Simulation summary

crystal & space group & system & functional & remark & result \\
\hline
magnesium orthostannate & Pbam & positive charge carriers (holes) & HSE06 + spin-orbit coupling & - & 900 K Seebeck coefficient when doped to 1e+18 carriers per cubic centimeter 835 uV/K; 900 K Seebeck coefficient when doped to 1e+19 carriers per cubic centimeter 636 uV/K; 900 K Seebeck coefficient when doped to 1e+20 carriers per cubic centimeter 439 uV/K; 900 K Seebeck coefficient when doped to 1e+21 carriers per cubic centimeter 248 uV/K \\
Pb$_{2}$PdCl$_{6}$ & P2$_{1}$/c & positive charge carriers (holes) & r2SCAN + spin-orbit coupling & The undoped crystal's own electrons and holes change the coefficient by 10 μV/K or more up to 10¹⁸ per cm³ at 900 K, and the second set's often at heavier doping and lower temperature too. Those values hang on the gap, and on giving electrons and holes the same relaxation time. r2SCAN usually makes a gap too narrow. HSE06 gives these bands a gap of 2.83 eV & 900 K Seebeck coefficient when doped to 1e+18 carriers per cubic centimeter 759 uV/K; 900 K Seebeck coefficient when doped to 1e+19 carriers per cubic centimeter 571 uV/K; 900 K Seebeck coefficient when doped to 1e+20 carriers per cubic centimeter 372 uV/K; 900 K Seebeck coefficient when doped to 1e+21 carriers per cubic centimeter 169 uV/K \\
alpha-molybdenum disilicide & I4/mmm & n-type carriers & r2SCAN + spin-orbit coupling & The undoped crystal's own electrons and holes change the coefficient by 10 μV/K or more up to 10²¹ per cm³ at 300 K, up to 10²¹ at 600 K and up to 10²¹ at 900 K, and the second set's often at heavier doping and lower temperature too. Those values hang on the overlap, and on giving electrons and holes the same relaxation time. HSE06 gives these bands no gap & 900 K Seebeck coefficient when doped to 1e+18 carriers per cubic centimeter 0 uV/K; 900 K Seebeck coefficient when doped to 1e+19 carriers per cubic centimeter 0 uV/K; 900 K Seebeck coefficient when doped to 1e+20 carriers per cubic centimeter 0 uV/K; 900 K Seebeck coefficient when doped to 1e+21 carriers per cubic centimeter -8 uV/K \\
Sr3Ta6Si4O26 & P-62m & holes & r2SCAN + spin-orbit coupling & The holes are so heavy that they may hop rather than move in bands, which the calculation assumes & 900 K Seebeck coefficient when doped to 1e+18 carriers per cubic centimeter 838 uV/K; 900 K Seebeck coefficient when doped to 1e+19 carriers per cubic centimeter 639 uV/K; 900 K Seebeck coefficient when doped to 1e+20 carriers per cubic centimeter 441 uV/K; 900 K Seebeck coefficient when doped to 1e+21 carriers per cubic centimeter 242 uV/K \\
BeGeSb$_{2}$ & I$\bar{4}$2d & positive charge carriers (holes) & HSE06 + spin-orbit coupling & - & 900 K Seebeck coefficient when doped to 1e+18 carriers per cubic centimeter 77 uV/K; 900 K Seebeck coefficient when doped to 1e+19 carriers per cubic centimeter 257 uV/K; 900 K Seebeck coefficient when doped to 1e+20 carriers per cubic centimeter 174 uV/K \\
Mo$_{3}$Al$_{8}$ & C2/m & positive charge carriers (holes) & HSE06 + spin-orbit coupling & - & 900 K Seebeck coefficient when doped to 1e+18 carriers per cubic centimeter -135 uV/K; 900 K Seebeck coefficient when doped to 1e+19 carriers per cubic centimeter -121 uV/K; 900 K Seebeck coefficient when doped to 1e+20 carriers per cubic centimeter 72 uV/K; 900 K Seebeck coefficient when doped to 1e+21 carriers per cubic centimeter 148 uV/K \\
tetragonal lithium metaborate & - & positive charge carriers (holes) & HSE06 + spin-orbit coupling & - & 900 K Seebeck coefficient when doped to 1e+18 carriers per cubic centimeter 868 uV/K; 900 K Seebeck coefficient when doped to 1e+19 carriers per cubic centimeter 670 uV/K; 900 K Seebeck coefficient when doped to 1e+20 carriers per cubic centimeter 472 uV/K; 900 K Seebeck coefficient when doped to 1e+21 carriers per cubic centimeter 280 uV/K \\
Bi$_{3}$InO$_{7}$ & C222$_{1}$ & n-type carriers & r2SCAN + spin-orbit coupling & The undoped crystal's own electrons and holes change the coefficient by 10 μV/K or more up to 10¹⁹ per cm³ at 300 K, up to 10²⁰ at 600 K and up to 10²¹ at 900 K, and the second set's often at heavier doping and lower temperature too. Those values hang on the gap, and on giving electrons and holes the same relaxation time. r2SCAN usually makes a gap too narrow. HSE06 gives these bands a gap of 0.39 eV & 900 K Seebeck coefficient when doped to 1e+18 carriers per cubic centimeter 0 uV/K; 900 K Seebeck coefficient when doped to 1e+19 carriers per cubic centimeter -2 uV/K; 900 K Seebeck coefficient when doped to 1e+20 carriers per cubic centimeter -27 uV/K; 900 K Seebeck coefficient when doped to 1e+21 carriers per cubic centimeter -122 uV/K \\